Simulation summary

With r²SCAN+rVV10 with HSE06 band edges, we obtain for a carbon substitutional on phosphorus in Sr2ZnBiP in P21/m (growth conditions giving the lowest defect formation energy) a formation energy (EF = Eg/2) of 2.55 eV.
Calculations on a dysprosium substitutional on sodium in Na2HfSi2O7 in P-1 (2i site at (0.26, 0.15, 0.51), under the growth conditions most favorable for the defect) with r²SCAN with HSE06 band edges yield a formation energy (EF = Eg/2) of -0.91 eV.
Calculations on interstitial Ge in Mg2GeO4 in Imma (in the growth that favours it most) with r²SCAN with HSE06 band edges (remark: further charges may be stable) yield a formation energy (EF = Eg/2) of 1.77 eV.
With r²SCAN with HSE06 band edges, we obtain for a phosphorus substitutional on silicon in Ba3Si2B6O16 in P-1 (growth conditions giving the lowest defect formation energy) (remark: further charges may be stable) a formation energy (EF = Eg/2) of 1.00 eV.
With r²SCAN with HSE06 band edges, we obtain for a tin substitutional on antimony in α-MgAgSb (growth conditions giving the lowest defect formation energy) a formation energy (EF = Eg/2) of 0.70 eV.
With r²SCAN with HSE06 band edges, we obtain for P on S's site in RbBS3 in P21/c (site 4e at 0.43 0.68 0.67, in the growth that favours it most) a formation energy (EF = Eg/2) of 1.77 eV.
With r²SCAN with HSE06 band edges, we obtain for a missing silicon atom in Ca3Si8P14 in P21/c (site 4e, (x, y, z) = (0.08, 0.19, 0.46), μ limit with the lowest defect E_form) (remark: further charges may be stable) a formation energy (EF = Eg/2) of 0.89 eV.
With r²SCAN with HSE06 band edges, we obtain for the lithium interstitial in MgCN2 in R-3m (growth conditions giving the lowest defect formation energy) (remark: further charges may be stable) a formation energy (EF = Eg/2) of 1.31 eV.
Calculations on interstitial O in La6MoO12 in R-3 (in the growth that favours it most) with r²SCAN with HSE06 band edges yield a formation energy (EF = Eg/2) of 1.92 eV.
With r²SCAN with HSE06 band edges, we obtain for a terbium substitutional on silver in K2Ag4S3 in C2/m (4i site at (0.48, 0, 0.87), under the growth conditions most favorable for the defect) (remark: further charges may be stable) a formation energy (EF = Eg/2) of 2.16 eV.
With r²SCAN+rVV10 with HSE06 band edges, we obtain for an aluminum substitutional on carbon in C22H14 in P21 (Wyckoff position 2a at (0.45, 0.62, 0.85), chemical potentials set by the host's decomposition phases) a formation energy (EF = Eg/2) of 3.14 eV.
With r²SCAN with HSE06 band edges, we obtain for a lead substitutional on bismuth in BaBiBS4 in C2/m (growth conditions giving the lowest defect formation energy) a formation energy (EF = Eg/2) of -0.09 eV.
With r²SCAN with HSE06 band edges, we obtain for Sb vacancy in Au3SbS3 in R3c (in the growth that favours it most) a formation energy (EF = Eg/2) of 2.15 eV.
With r²SCAN with HSE06 band edges, we obtain for a nitrogen substitutional on sulfur in AgMg2InS4 in I-42m (growth conditions giving the lowest defect formation energy) a formation energy (EF = Eg/2) of 3.41 eV.
With r²SCAN+rVV10 with HSE06 band edges, we obtain for a lithium substitutional on cadmium in AgCdInS3 in Cm (growth conditions giving the lowest defect formation energy) (remark: further charges may be stable) a formation energy (EF = Eg/2) of 0.30 eV.
Calculations on a potassium substitutional on barium in Ba3In2P4 in C2/c (8f site at (0.12, 0.37, 0.54), most favorable growth conditions for the defect) with r²SCAN+rVV10 with HSE06 band edges yield a formation energy (EF = Eg/2) of -0.06 eV.
Calculations on an oxygen substitutional on fluorine in Sn5(BF4)F9 in P21/c (site 4e, (x, y, z) = (0.36, 0.64, 0.61), μ limit with the lowest defect E_form) with r²SCAN+rVV10 with HSE06 band edges yield a formation energy (EF = Eg/2) of 0.19 eV.
With r²SCAN+rVV10 with HSE06 band edges, we obtain for B on Ge's site in In2GeSe in I-42d (in the growth that favours it most) a formation energy (EF = Eg/2) of 1.74 eV.
With r²SCAN+rVV10 with HSE06 band edges, we obtain for a magnesium-on-zinc antisite defect in MgZnSe2 in Pmc21 (growth conditions giving the lowest defect formation energy) a formation energy (EF = Eg/2) of -0.02 eV.
With r²SCAN with HSE06 band edges, we obtain for a selenium substitutional on arsenic in FeAs4 in C2221 (8c site (0.18, 0.19, 0.62), most favorable growth conditions for this defect) a formation energy (EF = Eg/2) of 0.56 eV.
With r²SCAN with HSE06 band edges, we obtain for Cl on O's site in Sr3B6O11F2 in P21 (site 2a at 0.05 0.48 0.45, in the growth that favours it most) a formation energy (EF = Eg/2) of 3.57 eV.
Calculations on a silicon substitutional on arsenic in Ba3(AsO4)2 in R-3m (growth conditions giving the lowest defect formation energy) with r²SCAN with HSE06 band edges (remark: further charges may be stable) yield a formation energy (EF = Eg/2) of -0.11 eV.
With r²SCAN+rVV10 with HSE06 band edges, we obtain for a native selenium interstitial in Cd2ZnSe3 in Imm2 (growth conditions giving the lowest defect formation energy) a formation energy (EF = Eg/2) of 1.65 eV.
With r²SCAN with HSE06 band edges, we obtain for a native lithium interstitial in Li4SrP2 in R-3m (growth conditions giving the lowest defect formation energy) a formation energy (EF = Eg/2) of 0.30 eV.